DFT results

1. Zr5In4Al (space group P4/mmm): r2SCAN G 56.9 GPa, modulus of elasticity 144 GPa, Poisson's ratio (μ) 0.26, density 7.31 g/cm3, bulk modulus 102 GPa, elastic anisotropy index Aᵁ 0.67
2. Ti3NiIr2Zn2Al (space group Amm2): r2SCAN G 69.2 GPa, modulus of elasticity 184 GPa, Poisson's ratio (μ) 0.33, density 9.50 g/cm3, bulk modulus 175 GPa
3. Ag(NH3)CN (space group Pbcm): r2SCAN+rVV10 G 7.4 GPa, modulus of elasticity 20.1 GPa, Poisson's ratio (μ) 0.35, density 3.37 g/cm3, bulk modulus 19.9 GPa, elastic anisotropy index Aᵁ 2.2
4. ZnScInTe3 (space group Cmcm): r2SCAN+rVV10 G 14.6 GPa, modulus of elasticity 37.8 GPa, Poisson's ratio (μ) 0.29, density 5.86 g/cm3, bulk modulus 29.2 GPa, elastic anisotropy index Aᵁ 5.6
5. Ba4In2Te2Se5 (space group P4/mbm): r2SCAN+rVV10 G 18 GPa, modulus of elasticity 46 GPa
6. Zr4AuGe (space group P4/mcc): r2SCAN G 49.5 GPa, modulus of elasticity 131 GPa, Poisson's ratio (μ) 0.32, density 8.50 g/cm3, bulk modulus 122 GPa, elastic anisotropy index Aᵁ 0.61
7. Cr2CoP3 (space group Pm): r2SCAN G 112 GPa, modulus of elasticity 260 GPa, Poisson's ratio (μ) 0.16, density 5.72 g/cm3, bulk modulus 120 GPa, elastic anisotropy index Aᵁ 0.49
8. CaLaFeWO6 (space group P1): r2SCAN+U G 56.4 GPa, modulus of elasticity 151 GPa, Poisson's ratio (μ) 0.33, density 6.84 g/cm3, bulk modulus 150 GPa, elastic anisotropy index Aᵁ 0.24